First-principles data

Calculations on monoclinic La₆GeAs₃S₂ in C2/m, monoclinic with r2SCAN+rVV10 yield an interband ε2 (3 eV) of 7.3 and an interband ε2 (5 eV) of 7.3.
With optB88-vdW, we obtain for Heusler NbRu₂Al (+1.5% uniaxial strain parallel to [111]) a lowest optical phonon at the zone centre (negative if imaginary) of 182.0 cm⁻¹.
With r2SCAN+rVV10, we obtain for Tl (0001) bonded to Ti-terminated Ti₃SiC₂ (0001) a work of separation of 2.38 J/m², a work of adhesion (at most twice the metal's surface energy) of 0.938 J/m², a contact angle of 0 degrees and a spacing of 2.48 Å.
Calculations on the point defect Zr_{In} in monoclinic CaInF₅ in C2/c, monoclinic (growth conditions most conducive to defect formation) with r2SCAN with HSE06 band edges (remark: further charges may be stable) yield a formation energy with Fermi level at valence band top (charge +1) of -4.68 eV.
With r2SCAN+U, we obtain for double perovskite Y₂CoMnO₆ a vibrational free energy (50 K) of 65 meV/atom, a vibrational free energy (100 K) of 64 meV/atom, a vibrational free energy (200 K) of 56 meV/atom, a vibrational free energy (298 K) of 41 meV/atom, a vibrational free energy (600 K) of -42 meV/atom and a vibrational free energy (1000 K) of -208 meV/atom.
Calculations on P63/mmc Ti3AlC2(0001) on R-3m Ba2NF(0001) with r2SCAN+rVV10 yield a shortest distance across of 2.17 Å and an interface dipole of 2.71 eV.
With DFT-HSE06, we obtain for LiInSi₂O₆ clinopyroxene (remark: without LO-TO splitting) a highest zone-center phonon frequency of 1075 cm-1.
With r2SCAN+rVV10, we obtain for tetragonal AgPb₄O₄Cl in P4/n, tetragonal a highest phonon frequency of 559 cm-1, a mean phonon frequency of 199 cm-1, a Debye temperature of the mean phonon frequency of 381 K, a widest phonon gap of 50 cm-1, a zero point energy of 37.0 meV/atom and an isochoric specific heat at 298 K of 0.216 J/(g K).
With DFT-r2SCAN, we obtain for the triclinic Ti₁₅Sn₄WO₄₀(100) surface in P1, triclinic a surface energy of 1.02 J/m2.
With DFT (LDA), we obtain for monoclinic ordered CdSe₀.₈Te₀.₂ in C2/m, monoclinic a volume of 22.9 Å³/atom.
Calculations on monoclinic SrCuAs₂O₇ in P2₁/c, monoclinic with DFT-HSE06 yield a calculated band gap of 4.35 eV.
Calculations on tetragonal Y₄UAs₅ in I4/m, tetragonal with DFT-r2SCAN yield a plasma frequency of 2.34 eV, a rms Fermi velocity of 4.33 ×10⁵ m/s, a resistivity times mean free path of 43.9 ×10⁻¹⁶ Ω m², a lowest plasma frequency of 2.30 eV, a highest plasma frequency of 2.42 eV and a resistivity times mean free path along best axis of 38.7 ×10⁻¹⁶ Ω m².
Calculations on hexagonal La₂Pd₃Al in P6₃/mmc, hexagonal with DFT-r2SCAN yield a states at the Fermi level per eV per atom of its element (La 5d) of 0.94, a states at the Fermi level per eV per atom of its element (La 4f) of 0.18, a states at the Fermi level per eV per atom of its element (Pd 4d) of 0.37 and a states at the Fermi level per eV per atom of its element (Al 3p) of 1.27.
With DFT-r2SCAN, we obtain for BaLaCuTiO6 in Pmma an elastic constant (C44) of 106 GPa, an elastic constant (C55) of 99.6 GPa and an elastic constant (C66) of 113 GPa.
Calculations on tetragonal Zr₂Pt₂GaSb in I-42d, tetragonal (+2.4% axial strain along [110] at fixed cross-section) with DFT-r2SCAN (remark: doubtful) yield a mean electronic relative permittivity of 16.48 and a long-wavelength refractive index (mean over directions) of 4.059.
Calculations on monoclinic Cs₂Hg₂UBr₆ in C2/m, monoclinic with r2SCAN+rVV10 yield a nearest neighbours (U–Br) of 2.79 Å, a nearest neighbours (Hg–Br) of 3.42 Å and a nearest neighbours (Cs–Br) of 3.64 Å.
Calculations on tetragonal Li₂HfZn₃ in P4/mmm, tetragonal with DFT-HSE06 yield a calculated band gap of 0.00 eV.
With r2SCAN+rVV10, we obtain for orthorhombic ScSBr in Pmmn, orthorhombic a mean electron effective mass of 1.80 m_e.
With r2SCAN with HSE06 band edges, we obtain for the point defect Sr_{K} in α-KHF₂ in I4/mcm, tetragonal (growth conditions most conducive to defect formation) a formation energy with Fermi level in mid gap of 0.36 eV.
Calculations on monoclinic CsI₄ in P2₁/c, monoclinic with r2SCAN+rVV10 yield a bulk over shear modulus of 2.13, a longitudinal sound speed of 2.00 km/s, a transverse sound speed of 1.08 km/s, a mean sound speed of 1.20 km/s, a Debye temperature of 100 K and a minimum lattice thermal conductivity of 0.18 W/(m K).
Calculations on monoclinic Ni₆Rh₂Zn in C2/m, monoclinic with DFT-r2SCAN yield a states at the Fermi level of 0.85 per eV per atom.
With DFT-r2SCAN, we obtain for Ni5Cu2Ga in I4/mmm a magnetisation of 0.23 T and a spin polarisation at Fermi level of -29 %.
With r2SCAN+rVV10, we obtain for monoclinic Y₄Bi₂PSe in P2/m, monoclinic an interband ε2 (3 eV) of 13 and an interband ε2 (5 eV) of 8.8.
Calculations on tetragonal ScHfRuZn in P4mm, tetragonal with DFT-r2SCAN yield a mean Bader charge (Sc) of 1.51 e, a mean Bader charge (Hf) of 1.45 e, a mean Bader charge (Ru) of -1.82 e and a mean Bader charge (Zn) of -1.14 e.